C6H10Cl6N4Sn (space group P21/c) | r²SCAN | Eg (r2SCAN, no SOC) 3.15 eV
Y6Pd2Zn (space group Immm) | r²SCAN | DOS(EF) 0.98 per eV per atom
beta-NiB₄O₇, at 300 K | r2SCAN+U | cutoff frequency for 50% of the phonon heat transport in 100 nm grains 157 cm⁻¹ | cutoff frequency for 90% of the phonon heat transport in 100 nm grains 463 cm⁻¹
monoclinic Rb₂PaNpTe₄ (space group P2/m) | r2SCAN+rVV10 | avg. Bader vol. (Rb) 29.6 Å³ | avg. Bader vol. (Pa) 24.8 Å³ | avg. Bader vol. (Np) 24.4 Å³ | avg. Bader vol. (Te) 48.8 Å³
rhombohedral ZnMn₄F₁₀ (space group R-3m) | r2SCAN with spin–orbit coupling | magnetocrystalline anisotropy K 0.050 MJ/m³ | magnetocrystalline anisotropy energy 0.013 meV per magnetic atom
Pmc21 InGaN2(100) [wurtzite (11-20)] on Imma Zn2SnO4(101) [spinel (111)] | r2SCAN+rVV10 with HSE06 band edges | ΔEv (InGaN₂ relative to Zn₂SnO₄) 1.76 eV | ΔEc (InGaN₂ relative to Zn₂SnO₄) 0.54 eV
monoclinic Y₆Sb₃PSe₂ (space group C2/m) | r2SCAN+rVV10 | σ_abs/V for a small spherical nanoparticle in water at λ = 400–700 nm 11 μm²/μm³ | σ_abs/V for a small spherical nanoparticle in water at λ = 700–1350 nm 12 μm²/μm³
1T-VS₂ (space group P-3m1), at 1.5 GPa | r2SCAN+D3(BJ) | D(E) averaged from about 0.2 eV below to about 0.2 eV above EF 0.710 states/eV per atom | mean Fermi velocity ⟨vF⟩ 3.223 10⁵ m/s